First-principles data

As2S3O12 in P21/c, (010) surface, ending in O (out of AsO3) over SO (out of SO4), O (out of SO3), AsO2 (out of AsO3), half a plane of As2O2, O (out of AsO3), SO, SO2 (out of SO3), 3 O (out of SO4), SO4, SO3, SO, AsO2 (out of AsO3) and As2O2, from the bulk band edges by HSE -> E_vac − E_CBM 3.03 eV
ZrBa6S8 in #225, (210) surface, terminated by S over Ba4S2, from the bulk band edges by HSE -> E_vac − E_CBM 1.71 eV
Li2SeI6 in #148, sheet, 2L by PBEsol+D3(BJ) -> E_vac − E_CBM 4.47 eV
K2HOCl in #11, (100) surface, 12.1 Å thin film by GGA-PBEsol -> E_vac − E_CBM 0.93 eV